Computed values

La2Zr2O7 (Fd-3m), Mg on La's site; r2SCAN with HSE06 band edges (remark: further charges may be stable); 0–0 transition energy for electron capture starting from charge state 0 4.78 eV; lattice relaxation energy for electron capture by the 0 charge state 1.26 eV; mean phonon energy ħω for electron capture at q = 0 51 meV; S (Huang–Rhys, lower bound) for e⁻ capture at q = 0 24.9; classical barrier for nonradiative electron capture in the 0 charge state 2.44 eV; PL peak position for radiative electron capture by the 0 charge state 3.52 eV
C12H12BIN2O3 (P-1); r2SCAN+rVV10; m* of holes at 3° from the c-axis 5.7 m_0; m* of holes at 9° from the normal to (100) 17 m_0
YTlPbI6 (P312); HSE06; V/N 47.8 Å³/atom
P4/ncc Sr3SiO5(110) with an I4/mcm V5Si3(101) overlayer; r2SCAN+rVV10 (remark: this method failed a lab check: work of separation); work of separation 1.60 J/m2
monoclinic lanthanum dititanate (C2/m, no. 12); r2SCAN; shear modulus 26 GPa; Young modulus 70 GPa
zircon-type hafnium orthosilicate, Si antisite on the Hf site paired with a Si antisite on the Hf site; PBE0 (remark: Si_Hf–Si_Hf(+4) may not be converged); (4+/3+) transition level above the valence band 0.42 eV
tetragonal Ba2Sr2As2O (I4/mmm, no. 139); HSE06; computed smallest direct gap 1.19 eV; computed band gap including spin-orbit coupling 1.07 eV; computed spin-orbit-corrected direct band-gap energy 1.07 eV
orthorhombic scandium antimonide (Sc3Sb) (Pmmn, no. 59); r2SCAN; DOS at EF 0.60 per eV per atom
cubic Y-Au-Al compound YAu2Al (Fm-3m, no. 225), on the lattice of YAu2In; HSE06 (remark: without LO-TO splitting); highest phonon wavenumber at q = 0 (without LO–TO splitting) 166 cm-1
Cd3O2S (Cc), interstitial O, in the growth that favours it most; r2SCAN with HSE06 band edges; defect formation energy at mid-gap 1.95 eV
hexagonal Zr5GeSb3 (P63/mcm, no. 193), (10-10) slab, outermost layer Sb, subsurface Zr; r2SCAN; WF 4.13 eV
rhombohedral mercury zinc telluride (Hg4ZnTe5) (R3m, no. 160), (11-20) slab, outermost layer Hg4ZnTe5, subsurface Hg4ZnTe5; r2SCAN+rVV10; surface energy 0.27 J/m2
monoclinic In-Sn compound In5Sn (C2/m, no. 12); r2SCAN; width of the hyperbolic region 0.00 eV; average interband ε₂ between 800 and 2500 nm 34
tetragonal Be2SSe (I-42d, no. 122); HSE06; computed band gap 3.72 eV
CdAg (I41/amd), on the lattice of AuAg; r2SCAN; electronic DOS in a window of about ±0.2 eV centered on the Fermi energy 0.268 states/eV per atom; mean Fermi velocity ⟨vF⟩ 14.12 10⁵ m/s; orientationally averaged unscreened plasma frequency 9.539 eV; ħω_p,ab 9.532 eV; bare c-axis plasma frequency ωp,c 9.553 eV; ρ0λ averaged over transport directions 8.445 10⁻¹⁶ Ω m²
triclinic NiTa2Te2O10 (P-1, no. 2), at 600 K; r2SCAN+U; upper cut-off frequency enclosing 50% of the integrated spectral thermal conductivity κ(ω) for 100 nm grains 63 cm-1; upper cut-off frequency enclosing 90% of the integrated spectral thermal conductivity κ(ω) for 100 nm grains 377 cm-1
amorphous Sn60Ga21Al19 oxide; r2SCAN+rVV10 (remark: a learned potential made the glass; this method failed its lab check; its conductivities tend to be low); vibrational thermal conductivity at 600 K in the Allen–Feldman model 0.986 W/(m K)
orthorhombic Bi4Se3S3 (Pmc21, no. 26); r2SCAN+rVV10; formation energy relative to the convex hull 11 meV/atom; energy of cohesion 3.19 eV/atom; volumetric mass density 7.30 g/cm3; DFT+SOC formation energy -0.323 eV/atom
tetragonal Hf-Rh-Pd-Ga compound HfRhPdGa (I-4m2, no. 119); r2SCAN; reflectivity (450 nm) 51 %; reflectivity (550 nm) 54 %; reflectivity (633 nm) 50 %; reflectivity (650 nm) 50 %
orthorhombic V-Cr-Ga compound VCr2Ga (Ama2, no. 40); r2SCAN; magnitude of the Ga quadrupole coupling constant 8.52 MHz; maximum gallium nuclear quadrupole resonance (NQR) frequency 4.34 MHz
monoclinic sodium cadmium oxide (Na2Cd3O4) (C2/m, no. 12); r2SCAN; NN Cd–O separation 2.24 Å; NN Na–O separation 2.26 Å
tetragonal Sc-Pd-Pb compound Sc2Pd2Pb (P4/mbm, no. 127), neutral interstitial N atom, 30-atom cell, from the pure elements; r2SCAN+SOC (remark: doubtful: it includes the strain energy of another functional's geometry); E_f -0.80 eV
OsP4 (C2221); LDA+U; lowest zone-centre optic mode frequency (negative when imaginary) 130.0 cm-1
trigonal GaBP2 (P3m1, no. 156); PET-OMAD-S (machine-learned potential); bulk modulus B 107 GPa
orthorhombic calcium palladium gallium germanide (CaPdGa2Ge) (Imm2, no. 44); r2SCAN; wavelength at the reflectance minimum 720 nm; R at the reflectance dip 46 %
In0.125Ga0.875N/GaN on Al0.125Ga0.875N(0001); HSE06 + spin-orbit coupling; conduction-band edge of the second layer above that of the first layer 0.353 eV; computed energy gap of the first layer 2.730 eV; computed energy gap of the second layer 3.241 eV
orthorhombic barium lanthanum oxide (BaLa4O6) (Cmcm, no. 63); r2SCAN, from the optical spectrum; intraband plasma energy ħω_p 2.02 eV
Cd2Os2O7 (Fd-3m), 189Os Mössbauer spectrum; r2SCAN; Os IS (vs. 189Ir source) -0.02 mm/s
rhombohedral thallium cerium titanium sulfide (Tl3Ce3TiS8) (R-3m, no. 166); r2SCAN+rVV10; density of states at the Fermi level with spin-orbit coupling 0.44 per eV per atom
tetragonal C20H20CuF6N4P (I-4, no. 82); r2SCAN+rVV10 shifted to the HSE06 gap; refractive index perpendicular to the c axis at 589 nm 1.80; index of refraction for c-polarized light (589 nm) 1.74
tetragonal Ta-Mo-Be compound TaMo2Be2 (P4/mbm, no. 127), (100) slab; r2SCAN; WF 4.19 eV
orthorhombic Ba-Rh-Zn compound BaRh2Zn3 (Cmcm, no. 63); r2SCAN; 5p orbital population per Ba atom (occupied states) 6.0; band center ε_5p − EF of occupied Ba states -13.78 eV; 4d orbital population per Rh atom (occupied states) 8.9; band center ε_4d − EF of occupied Rh states -1.87 eV; 3d orbital population per Zn atom (occupied states) 10; band center ε_3d − EF of occupied Zn states -7.04 eV